With r²SCAN, we obtain for CaIr4Si3 (P4/mmm) a mean interband ε″ (800–2500 nm) of 30.
With r²SCAN, we obtain for CaZn₂Al₃ (P6/mmm) a mean interband ε″ (800–2500 nm) of 40.
With r²SCAN, we obtain for Ta₄GeB (P4/mcc) a mean interband ε″ (800–2500 nm) of 32.
Calculations on LaYIr₂Al (Imm2) with r²SCAN yield a mean interband ε″ (800–2500 nm) of 35.
With r²SCAN, we obtain for ZrTi₂Ru₃ (P4/mmm) a mean interband ε″ (800–2500 nm) of 23.
Calculations on Hf₂NbRu₅B₂ (P4/mbm) with r²SCAN yield a mean interband ε″ (800–2500 nm) of 15.
Calculations on Pd4InBi (C2/m) with r²SCAN yield a mean interband ε″ (800–2500 nm) of 38.
With r²SCAN, we obtain for ZrRu₃Ga₂ (P4/mmm) a mean interband ε″ (800–2500 nm) of 13.
Calculations on ScMgPt₆ (P4/mmm) with r²SCAN yield a mean interband ε″ (800–2500 nm) of 32.
With r²SCAN, we obtain for Pd₂Ag₃ (P2₁/m) a mean interband ε″ (800–2500 nm) of 30.
With r²SCAN, we obtain for Y₂Ru₃ (Cmce) a mean interband ε″ (800–2500 nm) of 45.
With r²SCAN, we obtain for Sr₂PtAlO₆ (P1̄) a mean interband ε″ (800–2500 nm) of 0.30.
Calculations on SrZnGa₂Ge (Imm2) with r²SCAN yield a mean interband ε″ (800–2500 nm) of 22.
With r²SCAN, we obtain for Nb₄CP₂ (P6̄2m) a mean interband ε″ (800–2500 nm) of 42.
With r²SCAN, we obtain for La₂Pt₆CuB (R3̄m) a mean interband ε″ (800–2500 nm) of 31.
With r²SCAN, we obtain for CeScSi (I4/mmm) a mean interband ε″ (800–2500 nm) of 20.
Calculations on Ag₂Au₄In (I4/mmm) with r²SCAN yield a mean interband ε″ (800–2500 nm) of 35.
With r²SCAN, we obtain for LaPdAgGe₂ (I4̄m2) a mean interband ε″ (800–2500 nm) of 18.
Calculations on SmIrSi3 (I4mm) with r²SCAN yield a mean interband ε″ (800–2500 nm) of 27.
With r²SCAN, we obtain for TaV₂Mo (P4/mmm) a mean interband ε″ (800–2500 nm) of 35.
Calculations on RhPd3Sn4 (Pm) with r²SCAN yield a mean interband ε″ (800–2500 nm) of 28.
With r²SCAN, we obtain for Pd₈AuAl₂ (Immm) a mean interband ε″ (800–2500 nm) of 45.
Calculations on TiNi₃Al₂ (P4/mmm) with r²SCAN yield a mean interband ε″ (800–2500 nm) of 27.
Calculations on ScAuAl₂ (Cmcm) with r²SCAN yield a mean interband ε″ (800–2500 nm) of 27.